Calculated properties

B₂NP (P3m1), +2.4% uniaxial strain along [1-100], other dimensions held by WC -> calculated lowest direct bandgap 0.676 eV
Al₃O₃N (R-3m) by HSE06 -> formation energy -2.6 eV per atom
gamma-TiCu (P4/nmm), -3.6% biaxial strain in the (110) plane by PBEsol -> a-axis length 3.062 Å, c 5.625 Å, ρ_calc 7.030 g/cm3, mean distance to the closest neighbouring atom 2.475 Å, min. Ti–1NN distance 2.507 Å, maximum first-shell bond length around titanium 3.062 Å; vs experimental value: unstrained TiCu (B11, P4/nmm): a = 3.12, c = 5.92 Å; unstrained TiCu (amorphous): density 6.25 g/cm³
400 °C-annealed SnS with a SnSe content of 10% and thallium doping of 10^18.55 cm⁻³ (growth conditions: 400 °C, anion share 1, 10^−1.5 bar hydrogen) by r²SCAN (remark: hydrogen from H2 or its compound with the anion, whichever gives it the lower chemical potential; in holes, at the solubility limit) -> log₁₀(doping limit/cm⁻³) 20.22